Formula & Symmetry & System & Theory & Reaction energy for formation from competing phases with the BEEF-vdW functional [meV atom⁻¹] \\
\hline
Zr₂FeH₅ & P4/ncc & compare: mixture & BEEF-vdW against the same mixture relaxed again & 50 \\